DFT results

Within r2SCAN+U ΔSCF, scaled to measurement, BaSBr (space group Immm) is found to have an est. first 4f-to-5d transition energy of Ce(III) in absorption of 2.79 eV. Within DFT-PBEsol, Ni₃Cu₇ (space group C2/m) ((010)-plane biaxial strain: +2%) is found to have a volume per atom of 11.2 A^3/atom. Within DFT-r2SCAN, MnPd8 (space group I4/mmm) is found to have a DOS near EF (about ±0.2 eV) of 0.857 states/eV per atom, a DOS spin polarization near EF of -30.22 % and a maximum local spin moment of 4.264 μ_B. P-type conduction in ordered BaTe₀.₂₅Se₀.₇₅ (space group Pmmm) was studied in r2SCAN + SOC, where its maximum PF/τ at 300 K with a Seebeck coefficient of at least 100 μV/K in magnitude equals 10 ×10¹⁰ W/(m K² s). P4132 Ta3Al2C(110) on Ama2 Sr2SnS4(010) was studied in r2SCAN+rVV10 with HSE06 band edges (remark: this method failed a lab check: a barrier's change between two metals on one substrate), where its n-SBH equals 1.03 eV and its p-SBH equals 2.55 eV. A neutral missing Se atom in stannite copper manganese tin selenide (space group I4̄2m) (Se-rich growth conditions) was studied in DFT-r2SCAN, where its unrelaxed formation energy E_f equals 3.08 eV and its net moment change equals 0.0 μ_B. F incorporated on the O sublattice in ZnInAlO₄ (space group Cmcm) (Wyckoff position 8f (0, 0.24, 0.52), at the chemical potential limit most favorable to the defect) was studied in r2SCAN with HSE06 band edges, where its defect formation energy at the valence band maximum (q = +1) equals -2.25 eV and its defect formation energy at the valence band maximum (q = 0) equals 1.05 eV. Within DFT-r2SCAN, LiCuNpSe₃ (space group Cmcm) is found to have a cohesive energy per atom of 4.15 eV per atom, a calculated density of 6.57 g/cm3 and an E_form (SOC) of -1.235 eV per atom. Within DFT-r2SCAN, amorphous Ge₃₅Sb₃₁Se₂₅S₉ (remark: a learned potential made the glass) is found to have a low-frequency dielectric constant of 26.884. Sr₂MnCrCmO₇ (space group I4mm) was studied in r2SCAN+U, where its formation energy equals -2.84 eV per atom. Tl₃OsBr₂Cl₆ (space group C2/m) was studied in r2SCAN+rVV10, where its E(VB) − E(VB−1) in the spin channel of the valence-band maximum equals 0.06 eV. RhPtB (space group Pmn2₁) was studied in DFT-r2SCAN, where its shear modulus equals 68.8 GPa, its Young modulus equals 189 GPa, its Poisson's coefficient ν equals 0.37, its calculated density equals 13.7 g/cm3, its bulk modulus equals 252 GPa and its universal anisotropy index A^U equals 0.60. the Ta (110)/ML MoSe₂ junction was studied in r2SCAN+rVV10 with HSE06 band edges (remark: this method failed a lab check: a barrier's change between two contacts, against spectra), where its n-SBH equals 0.833 eV and its p-SBH equals 0.972 eV. Within DFT-r2SCAN, SrZnOS (strontium zinc oxysulfide) (space group Cmc2₁) is found to have a mean Sr Bader volume of 18.3 Å3, a mean Zn Bader volume of 12.6 Å3, a mean O Bader volume of 16.2 Å3 and a mean S Bader volume of 30.9 Å3. ZnCrSF₅ (space group P1) was studied in r2SCAN+U and HSE06 (remark: signs depend on the cell's orientation), where its piezoelectric charge constant (d11) equals -2.0 pC/N, its piezoelectric charge constant (d12) equals -1.3 pC/N, its piezoelectric charge constant (d13) equals -1.7 pC/N, its piezoelectric charge constant (d14) equals 3.0 pC/N, its piezoelectric charge constant (d15) equals -1.4 pC/N and its piezoelectric charge constant (d16) equals 7.2 pC/N. Within r2SCAN + SOC, GeSb2Se4 (space group R-3m) (remark: The undoped crystal's own electrons and holes change the coefficient by 10 μV/K or more up to 10¹⁹ per cm³ at 600 K and up to 10¹⁹ at 900 K, and the second set's often at heavier doping and lower temperature too. Those values hang on the gap, and on giving electrons and holes the same relaxation time. r2SCAN usually makes a gap too narrow. HSE06 gives these bands a gap of 0.30 eV) is found to have a Seebeck coefficient S of the undoped material at 300 K of -25 μV/K, a Seebeck coefficient S of the undoped material at 600 K of 23 μV/K and a Seebeck coefficient S of the undoped material at 900 K of 33 μV/K. Within DFT-r2SCAN, Ni₂B (dinickel boride) (space group I4/mcm) (absolute temperature 600 K) is found to have a cubic force at classical thermal amplitudes (% of harmonic) of 23, a 100 × τ_4ph⁻¹/τ_total⁻¹ for heat-carrying modes of 17 and a coherence contribution to lattice thermal conductivity in percent of 4. Cs₆Br₅Cl (space group C2/m) was studied in r2SCAN+rVV10, where its E_hull equals 43 meV atom⁻¹, its cohesive energy per atom equals 3.18 eV per atom and its calculated density equals 3.70 g/cm3. Zr₄Pd₂In₅ (space group P2/m) was studied in DFT-r2SCAN, where its Pd–Pd nearest-neighbor distance equals 2.75 Å, its first-neighbor distance r(Zr–Pd) equals 2.81 Å, its first-neighbor distance r(Pd–In) equals 2.83 Å and its In–In nearest-neighbor distance equals 2.95 Å. Within DFT-HSE06, a random substitutional alloy of GeTe₀.₁₂₅Se₀.₈₇₅ (space group Pnma) is found to have a calculated E_gap with SO coupling of 1.22 eV. The 119Sn Mössbauer spectrum of Nb12ZnSn3 (space group Pmmm) was studied in DFT-r2SCAN, where its average isomer shift relative to CaSnO₃ or SnO₂ equals 1.41 mm/s. ZrTi₂GaC (space group P4/mmm) was studied in DFT-r2SCAN, where its lightness (L*) equals 77, its a* value equals -3, its b* value equals -4 and its chroma in the CIE L*a*b* colour space equals 5. Within DFT-r2SCAN, CaMn₆GaGe₅ (space group P6̄m2) is found to have a shear modulus of 64 GPa. Within DFT-HSE06, Rb₂CaZrSe₄ (space group P2/m) is found to have a calculated minimum direct band gap of 1.55 eV and a calculated E_gap with SO coupling of 1.49 eV. Heusler MnPd2Ge (space group Fm-3m) was studied in MACE-MPA-0 (machine-learned potential), where its lowest Γ-point phonon frequency excluding acoustic modes (imaginary reported as negative) equals 104.7 cm-1. Nb₄C₃P (space group P6₃/mmc) was studied in DFT-r2SCAN, where its hyperbolic spectral bandwidth Δ(ħω) equals 0.00 eV and its interband ε2 averaged over 800–2500 nm equals 43. CdIn₂GeN₄ (space group I4̄2m) was studied in HSE06+D3, where its formation energy equals -0.04 eV per atom. Within r2SCAN+rVV10, TaNS (space group R3̄m) is found to have a first-neighbor distance r(Ta–N) of 2.07 Å and a first-neighbor distance r(Ta–S) of 2.55 Å. Within DFT-r2SCAN, Mo₂SbSe₂ (space group P2₁/m) is found to have a 4p-projected electron count per Se site in the occupied bands of 4.2 and an occupied Se 4p band center relative to the Fermi level of -4.30 eV. Within r2SCAN + SOC, NbFe₄Cu (space group F4̄3m) is found to have an orbital moment of Nb for a-axis magnetisation of -0.026 μ_B, an orbital moment of Fe for a-axis magnetisation of 0.041 μ_B and an orbital moment of Cu for a-axis magnetisation of -0.003 μ_B. Within DFT-r2SCAN, Sr2PdPtIn4 (space group Amm2) is found to have a Pd-site Vzz of 6.60 ×10²¹ V/m², a Pd quadrupolar coupling constant CQ (absolute value) of 105 MHz and a highest nuclear quadrupole resonance frequency of palladium of 31.5 MHz. Within MACE-MPA-0 (machine-learned potential), HfPt₃B (space group Pm3̄m) (at the lattice parameters of HfRh₃B) (remark: without LO-TO splitting) is found to have a top zone-centre optical mode of 649 cm-1.